DFT results

Crystal & Symmetry & Method & Result \\
\hline
silver palladium telluride (Ag3Pd3Te8) & R-3m & r²SCAN+rVV10 & n(Te 5p) per atom summed over filled states 4.3; centre of gravity of the occupied Te 5p states with respect to the Fermi energy -3.20 eV \\
InTaVO6 & C2/c & r²SCAN+U & n(In 5s) per atom summed over filled states 0.5; occupied In 5s band centre relative to the VBM -6.40 eV; n(In 5p) per atom summed over filled states 0.7; occupied In 5p band centre relative to the VBM -4.98 eV; n(Ta 5d) per atom summed over filled states 2.3; occupied Ta 5d band centre relative to the VBM -4.94 eV \\
AmS2I2 & P-1 & r²SCAN+rVV10 & n(Am 6d) per atom summed over filled states 2.1; n(Am 5f) per atom summed over filled states 6.4; occupied Am 5f band centre relative to the VBM -0.94 eV; n(S 3p) per atom summed over filled states 4.1; occupied S 3p band centre relative to the VBM -3.19 eV; n(I 5p) per atom summed over filled states 5.1 \\
Sc4NS2 & Cmmm & r2SCAN & n(Sc 3d) per atom summed over filled states 1.8; centre of gravity of the occupied Sc 3d states with respect to the Fermi energy -2.62 eV; n(N 2p) per atom summed over filled states 4.2; centre of gravity of the occupied N 2p states with respect to the Fermi energy -4.29 eV; n(S 3p) per atom summed over filled states 4.7; centre of gravity of the occupied S 3p states with respect to the Fermi energy -5.64 eV \\
palladium gallium antimonide (Pd8GaSb2) & Immm & r2SCAN & n(Sb 5s) per atom summed over filled states 1.5; centre of gravity of the occupied Sb 5s states with respect to the Fermi energy -10.51 eV; n(Sb 5p) per atom summed over filled states 3.2; centre of gravity of the occupied Sb 5p states with respect to the Fermi energy -4.68 eV \\
YNi2 intermetallic & P6/mmm & r2SCAN & n(Y 4d) per atom summed over filled states 2.1; centre of gravity of the occupied Y 4d states with respect to the Fermi energy -2.57 eV; n(Ni 3d) per atom summed over filled states 8.9; centre of gravity of the occupied Ni 3d states with respect to the Fermi energy -2.11 eV \\
lanthanum yttrium bismuth arsenide (LaYBiAs) & R3m & r²SCAN+rVV10 & n(Bi 6p) per atom summed over filled states 3.8; centre of gravity of the occupied Bi 6p states with respect to the Fermi energy -1.75 eV; n(As 4s) per atom summed over filled states 1.5; centre of gravity of the occupied As 4s states with respect to the Fermi energy -10.27 eV; n(As 4p) per atom summed over filled states 3.9; centre of gravity of the occupied As 4p states with respect to the Fermi energy -2.32 eV \\
Sc3Co2Al intermetallic & P4/mmm & r2SCAN & n(Sc 3d) per atom summed over filled states 2.0; centre of gravity of the occupied Sc 3d states with respect to the Fermi energy -1.78 eV; n(Co 3d) per atom summed over filled states 7.9; centre of gravity of the occupied Co 3d states with respect to the Fermi energy -1.93 eV; n(Al 3p) per atom summed over filled states 2.5; centre of gravity of the occupied Al 3p states with respect to the Fermi energy -2.37 eV \\
thallium bismuth manganese oxide (TlBiMn2O6) & R3 & r²SCAN+U & n(Tl 6s) per atom summed over filled states 0.9; occupied Tl 6s band centre relative to the VBM -6.83 eV; n(Tl 6p) per atom summed over filled states 0.7; occupied Tl 6p band centre relative to the VBM -4.72 eV; n(Bi 6s) per atom summed over filled states 1.8; occupied Bi 6s band centre relative to the VBM -9.38 eV \\
Nb6InSn intermetallic & Pm-3 & r2SCAN & n(Nb 4d) per atom summed over filled states 4.3; centre of gravity of the occupied Nb 4d states with respect to the Fermi energy -1.73 eV; n(In 5s) per atom summed over filled states 1.0; centre of gravity of the occupied In 5s states with respect to the Fermi energy -6.50 eV; n(In 5p) per atom summed over filled states 2.3; centre of gravity of the occupied In 5p states with respect to the Fermi energy -2.52 eV \\
BaEuZn2O2Se2 & P3m1 & r2SCAN & n(Zn 3d) per atom summed over filled states 9.9; centre of gravity of the occupied Zn 3d states with respect to the Fermi energy -8.74 eV; n(O 2p) per atom summed over filled states 5.1; centre of gravity of the occupied O 2p states with respect to the Fermi energy -4.67 eV; n(Se 4p) per atom summed over filled states 5.1; centre of gravity of the occupied Se 4p states with respect to the Fermi energy -4.88 eV \\
hafnium zinc germanide (HfZnGe) & P4/nmm & r2SCAN & n(Ge 4p) per atom summed over filled states 3.3; centre of gravity of the occupied Ge 4p states with respect to the Fermi energy -4.11 eV \\
Zr(HPO3)2 (zirconium phosphite) & P-3m1 & r²SCAN+rVV10 & n(O 2p) per atom summed over filled states 5.0; occupied O 2p band centre relative to the VBM -2.72 eV \\
lithium gadolinium antimonide (Li3GdSb2) & P-3m1 & r2SCAN & n(Gd 5d) per atom summed over filled states 2.0; n(Gd 4f) per atom summed over filled states 7.1; occupied Gd 4f band centre relative to the VBM -6.00 eV; n(Sb 5s) per atom summed over filled states 1.6; occupied Sb 5s band centre relative to the VBM -9.25 eV; n(Sb 5p) per atom summed over filled states 4.4 \\
C17H11Cl2N3O & P-1 & r²SCAN+rVV10 & n(N 2p) per atom summed over filled states 3.4; occupied N 2p band centre relative to the VBM -4.31 eV; n(Cl 3p) per atom summed over filled states 5.1; occupied Cl 3p band centre relative to the VBM -3.08 eV \\
bismuth copper selenide (BiCuSe2) & Pnma & r²SCAN+rVV10 & n(Bi 6s) per atom summed over filled states 1.9; occupied Bi 6s band centre relative to the VBM -11.07 eV; n(Bi 6p) per atom summed over filled states 2.5; n(Cu 3d) per atom summed over filled states 9.7; occupied Cu 3d band centre relative to the VBM -2.05 eV; n(Se 4p) per atom summed over filled states 4.6 \\
HfNb3Mo2 & P4/mmm & r2SCAN & n(Hf 5d) per atom summed over filled states 3.0; centre of gravity of the occupied Hf 5d states with respect to the Fermi energy -1.52 eV; n(Nb 4d) per atom summed over filled states 4.2; centre of gravity of the occupied Nb 4d states with respect to the Fermi energy -1.92 eV; n(Mo 4d) per atom summed over filled states 5.3; centre of gravity of the occupied Mo 4d states with respect to the Fermi energy -1.98 eV \\
titanium chromium carbide (Ti4CrC5) & R-3m & r2SCAN & n(Ti 3d) per atom summed over filled states 2.7; n(Cr 3d) per atom summed over filled states 4.9; centre of gravity of the occupied Cr 3d states with respect to the Fermi energy -3.01 eV; n(C 2p) per atom summed over filled states 3.3; centre of gravity of the occupied C 2p states with respect to the Fermi energy -3.42 eV \\
C18H20N4 & P-1 & r²SCAN+rVV10 & n(C 2p) per atom summed over filled states 2.9; occupied C 2p band centre relative to the VBM -4.72 eV; n(H 1s) per atom summed over filled states 0.7; occupied H 1s band centre relative to the VBM -5.18 eV; n(N 2p) per atom summed over filled states 3.6; occupied N 2p band centre relative to the VBM -3.00 eV \\
RbV2O4(IO3)3 & Ima2 & r2SCAN & n(Rb 4p) per atom summed over filled states 6.0; occupied Rb 4p band centre relative to the VBM -8.51 eV; n(V 3d) per atom summed over filled states 2.9; occupied V 3d band centre relative to the VBM -3.59 eV; n(I 5p) per atom summed over filled states 2.2; occupied I 5p band centre relative to the VBM -5.20 eV \\
rubidium potassium thallium oxide (RbKTl2O2) & Cm & r2SCAN & n(Rb 4p) per atom summed over filled states 5.9; occupied Rb 4p band centre relative to the VBM -11.07 eV; n(K 3p) per atom summed over filled states 5.9; occupied K 3p band centre relative to the VBM -13.78 eV; n(Tl 6s) per atom summed over filled states 1.5; occupied Tl 6s band centre relative to the VBM -4.46 eV \\
rhodium platinum germanide (RhPt2Ge4) & R-3m & r2SCAN & n(Rh 4d) per atom summed over filled states 8.4; centre of gravity of the occupied Rh 4d states with respect to the Fermi energy -2.85 eV; n(Pt 5d) per atom summed over filled states 8.9; centre of gravity of the occupied Pt 5d states with respect to the Fermi energy -4.30 eV; n(Ge 4s) per atom summed over filled states 1.5; centre of gravity of the occupied Ge 4s states with respect to the Fermi energy -8.93 eV \\
GeSe & I4/m & r²SCAN+rVV10 & n(Ge 4s) per atom summed over filled states 1.8; occupied Ge 4s band centre relative to the VBM -6.86 eV; n(Ge 4p) per atom summed over filled states 2.0; n(Se 4p) per atom summed over filled states 4.3; occupied Se 4p band centre relative to the VBM -2.90 eV \\
Mg2Ni3In2 intermetallic & R-3m & r2SCAN & n(Ni 3d) per atom summed over filled states 9.1; centre of gravity of the occupied Ni 3d states with respect to the Fermi energy -1.55 eV; n(In 5s) per atom summed over filled states 1.2; centre of gravity of the occupied In 5s states with respect to the Fermi energy -5.99 eV; n(In 5p) per atom summed over filled states 2.5; centre of gravity of the occupied In 5p states with respect to the Fermi energy -3.15 eV \\
La10Ge3Sb3 & P-62m & r2SCAN & n(La 5d) per atom summed over filled states 2.1; centre of gravity of the occupied La 5d states with respect to the Fermi energy -1.69 eV; n(La 4f) per atom summed over filled states 0.1; centre of gravity of the occupied La 4f states with respect to the Fermi energy -1.41 eV; n(Ge 4s) per atom summed over filled states 1.4; centre of gravity of the occupied Ge 4s states with respect to the Fermi energy -7.77 eV \\
Ca2Pt3Sn5 intermetallic & Cmc2_1 & r2SCAN & n(Pt 5d) per atom summed over filled states 9.1; centre of gravity of the occupied Pt 5d states with respect to the Fermi energy -3.68 eV; n(Sn 5s) per atom summed over filled states 1.5; centre of gravity of the occupied Sn 5s states with respect to the Fermi energy -7.55 eV; n(Sn 5p) per atom summed over filled states 2.8; centre of gravity of the occupied Sn 5p states with respect to the Fermi energy -3.34 eV \\
Ta5Nb2W5 intermetallic & C2/m & r2SCAN & n(Ta 5d) per atom summed over filled states 4.0; centre of gravity of the occupied Ta 5d states with respect to the Fermi energy -2.02 eV; n(Nb 4d) per atom summed over filled states 4.4; centre of gravity of the occupied Nb 4d states with respect to the Fermi energy -2.00 eV; n(W 5d) per atom summed over filled states 4.9; centre of gravity of the occupied W 5d states with respect to the Fermi energy -2.17 eV \\
nickel chromium oxide (NiCr2O6) & P-1 & r²SCAN+U & n(Ni 3d) per atom summed over filled states 8.1; occupied Ni 3d band centre relative to the VBM -2.90 eV; n(Cr 3d) per atom summed over filled states 3.9; occupied Cr 3d band centre relative to the VBM -4.10 eV; n(O 2p) per atom summed over filled states 4.8; occupied O 2p band centre relative to the VBM -3.65 eV \\
ordered Cs0.5Li0.5I & Cmc2_1 & r²SCAN+rVV10 & n(Cs 5p) per atom summed over filled states 6.0; occupied Cs 5p band centre relative to the VBM -7.36 eV; n(I 5p) per atom summed over filled states 5.7; occupied I 5p band centre relative to the VBM -0.96 eV \\
lanthanum palladium bismuth arsenide (La2Pd4BiAs3) & P-4m2 & r2SCAN & n(As 4p) per atom summed over filled states 3.6; centre of gravity of the occupied As 4p states with respect to the Fermi energy -3.65 eV \\
CrPd6Au2 intermetallic & P4_2/mnm & r2SCAN & n(Cr 3d) per atom summed over filled states 4.8; centre of gravity of the occupied Cr 3d states with respect to the Fermi energy -1.67 eV; n(Pd 4d) per atom summed over filled states 9.3; centre of gravity of the occupied Pd 4d states with respect to the Fermi energy -2.38 eV; n(Au 5d) per atom summed over filled states 9.7; centre of gravity of the occupied Au 5d states with respect to the Fermi energy -4.28 eV \\
Ca8As3PI4 & R-3m & r²SCAN+rVV10 & n(As 4s) per atom summed over filled states 1.8; occupied As 4s band centre relative to the VBM -8.99 eV; n(As 4p) per atom summed over filled states 5.0; occupied As 4p band centre relative to the VBM -0.79 eV; n(P 3p) per atom summed over filled states 5.0; occupied P 3p band centre relative to the VBM -0.91 eV \\